DFT results

crystal & space group & method & remark & total spin moment per formula unit [μB] \\
\hline
TiNbTc2 & Fm-3m, No. 225 & DFT (r2SCAN) & - & 0.00 \\
Zr5Au3 & P4/mmm, No. 123 & DFT (r2SCAN) & the magnetic order is undecided & 0.00 \\
Fe3Pd & Fm-3m & DFT (r2SCAN) & - & 9.22 \\
RbPt2S3 & P-3m1, No. 164 & DFT (r2SCAN) & - & 0.00 \\
CsMoO2(PO4) & Fddd, No. 70 & DFT (r2SCAN) & - & 0.00 \\
Fe12Si5 & R32, No. 155 & DFT-PBEsol & another spin order may be lower & 21.15 \\
LuCoZnGa4 & P4/mmm & DFT (r2SCAN) & - & 0.00 \\
NaMnP & P4/nmm, No. 129 & DFT (LDA) & other calculations of this phase find no net moment & 1.31 \\
Ag4AuRu3(SO4)8 & P-1, No. 2 & DFT (r2SCAN) & the magnetic order is undecided & 5.00 \\
LiCa2Si3 & Pnnm, No. 58 & DFT (r2SCAN) & - & 0.00 \\
Ra7BaPd2Te2 & P3m1, No. 156 & r²SCAN+rVV10 & - & 0.00 \\
MnNiAs & F-43m & DFT (r2SCAN) & - & 4.01 \\
BaB2S4 & P4/nbm, No. 125 & r²SCAN+rVV10 & - & 0.00 \\
ZnSi4C3N2 & I-4m2 & DFT (r2SCAN) & - & 0.00 \\
Ba2Ca2TlBi & P4mm, No. 99 & DFT (r2SCAN) & - & 0.00 \\
SrYV3O7 & Cmm2, No. 35 & PBE+U & - & 0.00 \\
Sn2GeAs2 & P-3m1, No. 164 & DFT (r2SCAN) & - & 0.00 \\
Ta3O6N & C2/m, No. 12 & r²SCAN+rVV10 & - & 0.00 \\
ScBC & P63/mmc & DFT (r2SCAN) & - & 0.00 \\
SrMg2Ga2N4 & P4/m, No. 83 & DFT (r2SCAN) & - & 0.00 \\
UO3 & Cmcm, No. 63 & r²SCAN+rVV10 & - & 0.00 \\
Pr2Zn3 & Immm, No. 71 & DFT-PBE & 4f moments left out & 0.00 \\
V6MoMn & R-3m, No. 166 & DFT (r2SCAN) & - & 0.02 \\
Y2FeIrGa4 & Amm2, No. 38 & hybrid DFT (HSE06) & not the ground state & 2.83 \\
Ca3ScFeO6 & R-3c, No. 167 & DFT (r2SCAN) & - & 0.00 \\
Rb31SrLaTi7O32 & P1, No. 1 & r²SCANh & - & 0.00 \\
TiNb5InSb & Pmm2, No. 25 & DFT (r2SCAN) & the magnetic order is undecided & 0.00 \\
VPt3SSe7 & P3m1 & rev-vdW-DF2 & another spin order may be lower & 1.38 \\
huntite-type NdGa3(BO3)4 & - & hybrid DFT (HSE06) & 4f moments left out & 0.00 \\
VRhMn2Se8 & P-1, No. 2 & rev-vdW-DF2 & another spin order may be lower & 6.36 \\
PH4Br & P4/nmm & r²SCAN+D4 & - & 0.00 \\
Co3Si2 & P-6m2, No. 187 & WC & another spin order may be lower & 1.41 \\